Calculated properties

Crystal, Symmetry, System, Theory, Remark, Result
BSi2As, I-42d, at 4.5 GPa, DFT-LDA, without LO-TO splitting, top zone-centre optical mode 790 1/cm
Zr-Ru-Co-Ga compound ZrRuCoGa, F-43m, -, MACE-MPA-0 (machine-learned potential), -, polycrystalline shear modulus in the Voigt-Reuss-Hill approximation 85.28 GPa; isotropic Young's modulus in the Voigt–Reuss–Hill (VRH) scheme 222.0 GPa; second-order elastic constant C11 278.4 GPa; second-order elastic constant C12 140.9 GPa; second-order elastic constant C44 98.51 GPa; isotropic Poisson ratio (VRH) 0.302
C9H11Cl3N2O5, P-1, -, r²SCAN+rVV10, -, distance to the convex hull 343 meV/atom; cohesive energy 4.47 eV per atom; D_calc 1.73 g cm⁻³
Cr-Mo-Ag compound Cr2MoAg12, I4/m, -, PET-OMat-S (machine-learned potential), -, cell volume per atom 17.5 Å³/atom
Am-Pd-Zn compound Am2Pd2Zn, Immm, -, r2SCAN meta-GGA, -, real permittivity ε′ at 633 nm -3.4; ε2 at 633 nm 16
C6H14Cl2MnN2O4, P2_1, -, r²SCAN+rVV10, -, electron effective mass m* 19.00 m_e
barium yttrium uranium oxide Ba4YU3O12, C2/m, -, HSE06 hybrid DFT, -, maximum magnitude of the atomic-sphere moment μ(U) 1.62 μ_B
Ca4Bi0.467P1.533O, I4/mmm, random alloy, HSE06 hybrid DFT, -, theoretical E_gap with SO coupling 1.52 eV; theoretical Eg^dir 2.06 eV; theoretical band-gap bowing 0.58 eV; optical bowing coefficient including spin–orbit interaction 1.41 eV
bismuth niobium oxide Bi4Nb2O11, P-1, "(010) slab, BiO termination above O, from the bulk band edges", HSE06 hybrid DFT, -, CBM depth below vacuum 2.72 eV
C5H11O6P, P-1, -, r²SCAN+rVV10, -, EFG Vzz (P) -4.19 ×10²¹ V/m²; phosphorus electric field gradient (EFG) asymmetry parameter 0.60
chalcopyrite-ordered GaSb0.5As0.5, -, -, r²SCAN+rVV10 and r²SCAN, -, electron Fröhlich parameter αe 0.032; electron polaron binding energy Ep 1.0 meV; conduction-band polaron mass 0.041 m_e; Fröhlich polaron coupling constant for holes 0.086; binding energy of the hole polaron 2.8 meV; mean polar LO phonon energy 32 meV
Ba-Ag-Au compound Ba3Ag2Au, Cmmm, -, r2SCAN meta-GGA, -, imaginary dielectric function ε2 (interband only) at 3 eV 7.3; imaginary dielectric function ε2 (interband only) at 5 eV 4.5
Cs2SiS3, C2/m, -, r²SCAN+rVV10, -, cell volume per atom 32.5 Å³/atom
niobium sulfide Nb5S4, I4/m, -, r2SCAN meta-GGA, -, plasma frequency along the a axis 2.5 eV; plasma energy along the c axis 3.9 eV
yttrium rhodium boride YRhB4, Pbam, -, r2SCAN meta-GGA, "metallic, and in good metals electrons carry most of the heat", "electronic contribution to the thermal conductivity (WF law, PBEsol, 300 K) 19 W m⁻¹ K⁻¹; Pugh's ratio B/G 1.41; longitudinal sound velocity 8.20 km s⁻¹; shear sound velocity 4.96 km s⁻¹; mean sound velocity vm 5.48 km s⁻¹; Debye characteristic temperature 752 K; minimum lattice thermal conductivity κ_min 2.1 W m⁻¹ K⁻¹"
WSe2, P-6m2, at 0.5 GPa, r²SCAN+rVV10, -, electron effective mass m* 0.51 m_e
Ba-Ir-Zn compound Ba3IrZn2, Pnma, -, r2SCAN meta-GGA, -, Fermi-level density of states g(EF) in the presence of SOC 0.76 per eV per atom
Sr2GaSiP, P2_1/m, "Mg-on-Ga substitution (Mg_Ga), in the growth limit that most favours this defect", r²SCAN+rVV10 with HSE06 band edges, -, defect formation energy of the +1 charge state for EF at the valence band edge 1.94 eV; defect formation energy of the 0 charge state for EF at the valence band edge 1.16 eV; defect formation energy of the -1 charge state for EF at the valence band edge 1.17 eV
Sc-Co compound Sc3Co2, P-3m1, -, r2SCAN meta-GGA, -, EFG Vzz (Co) -0.22 ×10²¹ V/m²; cobalt electric field gradient (EFG) asymmetry parameter 0.00; magnitude of e²qQ/h at the Co site 2.22 MHz; highest-frequency Co NQR line 0.476 MHz
K2AgMnCl5, Cmc21, -, r²SCAN+U+rVV10, -, maximum local spin magnetic moment μ_spin within a sphere 4.40 μ_B; energy of the lowest competing magnetic order relative to the lowest altermagnetic order -12 meV per magnetic atom
Ba7SrAu3, Cm, -, r²SCAN+rVV10, -, net spin moment μS from a spin-orbit calculation 0.60 μB per formula unit
YNi3, R-3m, -, r2SCAN meta-GGA, -, mean on-site force constant Φii of Y 118 N/m; mean on-site force constant Φii of Ni 128 N/m
ordered CuIn0.5Al0.5Se2, I-4, -, r²SCAN+SOC, "The undoped crystal's own electrons and holes change the coefficient by 10 μV/K or more up to 10¹⁸ per cm³ at 600 K and up to 10¹⁹ at 900 K, and the second set's often at heavier doping and lower temperature too. Those values, of which some even have their sign reversed, hang on the gap, and on giving electrons and holes the same relaxation time. r2SCAN usually makes a gap too narrow. HSE06 gives these bands a gap of 1.42 eV", σaa/τ at zero doping and T = 600 K 0.010 ×10¹⁸ per Ω m s; σaa/τ at zero doping and T = 900 K 0.16 ×10¹⁸ per Ω m s; relaxation-time-normalized electrical conductivity of the undoped crystal parallel to the c axis at 600 K 0.0091 ×10¹⁸ per Ω m s; relaxation-time-normalized electrical conductivity of the undoped crystal parallel to the c axis at 900 K 0.14 ×10¹⁸ per Ω m s
Rb2BaZn2S4, C2/m, -, SevenNet-0 (machine-learned potential), -, E_form -1.23 eV per atom
zirconium chromium antimonide Zr10CrSb5, I422, -, r2SCAN meta-GGA, -, DOS at EF 0.68 per eV per atom
Cu2InAlSe3S, P1, -, r2SCAN meta-GGA, without LO-TO splitting, top zone-centre optical mode 403 1/cm
indium gallium telluride InGa4Te7, Pmn2_1, -, PET-OMat-S (machine-learned potential), -, E_form -0.29 eV per atom
cesium thallium indium iodide CsTl3In2I6, C2/m, -, r²SCAN+rVV10, -, magnitude of e²qQ/h at the In site 23.1 MHz; highest-frequency In NQR line 3.86 MHz
magnesium yttrium hafnium oxide MgY2HfO6, R-3, in the unit cell of MgLa2HfO6, mBJ, -, theoretical VBM–CBM gap 5.99 eV
platinum gold molybdenum oxide PtAu2MoO6, Cmmm, -, r2SCAN meta-GGA, -, D_calc 10.41 g cm⁻³; energy above the convex hull of competing phases 271 meV/atom; cohesive energy 4.29 eV per atom; electronic density of states at the Fermi level N(EF) 0.24 per eV per atom
sodium strontium oxide Na2SrO2, P-3m1, "(11-20) slab, slab thickness = 7.5 Å", DFT-LDA, -, valence band maximum below the vacuum level 3.49 eV
Y4Hf3Ge3O18, Cm, -, DFT (PBEsol), -, E_form -2.96 eV per atom